According to r²SCAN+SOC, electrons in CrAg₂O₄ [#227] (remark: The undoped crystal's own electrons and holes change the coefficient by 10 μV/K or more up to 10¹⁸ per cm³ at 900 K, and the second set's often at heavier doping and lower temperature too. Those values hang on the gap, and on giving electrons and holes the same relaxation time. r2SCAN usually makes a gap too narrow. HSE06 gives these bands a gap of 2.42 eV) has a 600 K Seebeck coefficient when doped to 1e+18 carriers per cubic centimeter of -822 uV/K, a 600 K Seebeck coefficient when doped to 1e+19 carriers per cubic centimeter of -624 uV/K, a 600 K Seebeck coefficient when doped to 1e+20 carriers per cubic centimeter of -426 uV/K and a 600 K Seebeck coefficient when doped to 1e+21 carriers per cubic centimeter of -230 uV/K.
At the HSE06+SOC level, electrons in TiK₂O₃ [#63] shows a 600 K Seebeck coefficient when doped to 1e+18 carriers per cubic centimeter of -692 uV/K, a 600 K Seebeck coefficient when doped to 1e+19 carriers per cubic centimeter of -494 uV/K, a 600 K Seebeck coefficient when doped to 1e+20 carriers per cubic centimeter of -300 uV/K and a 600 K Seebeck coefficient when doped to 1e+21 carriers per cubic centimeter of -129 uV/K.
At the HSE06+SOC level, electrons in langasite-type Ga₂Ba₃Ge₄O₁₄ shows a 600 K Seebeck coefficient when doped to 1e+18 carriers per cubic centimeter of -456 uV/K, a 600 K Seebeck coefficient when doped to 1e+19 carriers per cubic centimeter of -262 uV/K and a 600 K Seebeck coefficient when doped to 1e+20 carriers per cubic centimeter of -100 uV/K.
According to HSE06+SOC, electrons in Zr₃Sc₄O₁₂ [#1] has a 600 K Seebeck coefficient when doped to 1e+18 carriers per cubic centimeter of -740 uV/K, a 600 K Seebeck coefficient when doped to 1e+19 carriers per cubic centimeter of -542 uV/K, a 600 K Seebeck coefficient when doped to 1e+20 carriers per cubic centimeter of -344 uV/K and a 600 K Seebeck coefficient when doped to 1e+21 carriers per cubic centimeter of -157 uV/K.
According to HSE06+SOC, electrons in InSiTe [#166] has a 600 K Seebeck coefficient when doped to 1e+19 carriers per cubic centimeter of -300 uV/K, a 600 K Seebeck coefficient when doped to 1e+20 carriers per cubic centimeter of -168 uV/K and a 600 K Seebeck coefficient when doped to 1e+21 carriers per cubic centimeter of -65 uV/K.
At the HSE06+SOC level, electrons in ZrCuSiAs [P4/nmm] shows a 600 K Seebeck coefficient when doped to 1e+18 carriers per cubic centimeter of -13 uV/K, a 600 K Seebeck coefficient when doped to 1e+19 carriers per cubic centimeter of -13 uV/K and a 600 K Seebeck coefficient when doped to 1e+21 carriers per cubic centimeter of -7 uV/K.
At the HSE06+SOC level, holes in ordered CdTe₀.₈Se₀.₂ [#156] shows a 600 K Seebeck coefficient when doped to 1e+18 carriers per cubic centimeter of 455 uV/K, a 600 K Seebeck coefficient when doped to 1e+19 carriers per cubic centimeter of 268 uV/K, a 600 K Seebeck coefficient when doped to 1e+20 carriers per cubic centimeter of 141 uV/K and a 600 K Seebeck coefficient when doped to 1e+21 carriers per cubic centimeter of 57 uV/K.
At the HSE06+SOC level, electrons in CaNa₂P₄O₁₂ [#125] shows a 600 K Seebeck coefficient when doped to 1e+18 carriers per cubic centimeter of -496 uV/K, a 600 K Seebeck coefficient when doped to 1e+19 carriers per cubic centimeter of -300 uV/K and a 600 K Seebeck coefficient when doped to 1e+20 carriers per cubic centimeter of -126 uV/K.
According to r²SCAN+SOC, holes in BiCa₂BaAs [#99] has a 600 K Seebeck coefficient when doped to 1e+18 carriers per cubic centimeter of 648 uV/K, a 600 K Seebeck coefficient when doped to 1e+19 carriers per cubic centimeter of 451 uV/K, a 600 K Seebeck coefficient when doped to 1e+20 carriers per cubic centimeter of 260 uV/K and a 600 K Seebeck coefficient when doped to 1e+21 carriers per cubic centimeter of 101 uV/K.
At the HSE06+SOC level, holes in SrHBr [#129] shows a 600 K Seebeck coefficient when doped to 1e+18 carriers per cubic centimeter of 636 uV/K, a 600 K Seebeck coefficient when doped to 1e+19 carriers per cubic centimeter of 439 uV/K, a 600 K Seebeck coefficient when doped to 1e+20 carriers per cubic centimeter of 259 uV/K and a 600 K Seebeck coefficient when doped to 1e+21 carriers per cubic centimeter of 147 uV/K.
At the HSE06+SOC level, holes in ScBi₃S₆ [#148] shows a 600 K Seebeck coefficient when doped to 1e+18 carriers per cubic centimeter of 736 uV/K, a 600 K Seebeck coefficient when doped to 1e+19 carriers per cubic centimeter of 538 uV/K, a 600 K Seebeck coefficient when doped to 1e+20 carriers per cubic centimeter of 339 uV/K and a 600 K Seebeck coefficient when doped to 1e+21 carriers per cubic centimeter of 143 uV/K.
At the r²SCAN+SOC level, holes in Cs2B12H12 [Fm-3] (remark: The holes are so heavy that they may hop rather than move in bands, which the calculation assumes) shows a 600 K Seebeck coefficient when doped to 1e+18 carriers per cubic centimeter of 992 uV/K, a 600 K Seebeck coefficient when doped to 1e+19 carriers per cubic centimeter of 794 uV/K, a 600 K Seebeck coefficient when doped to 1e+20 carriers per cubic centimeter of 595 uV/K and a 600 K Seebeck coefficient when doped to 1e+21 carriers per cubic centimeter of 397 uV/K.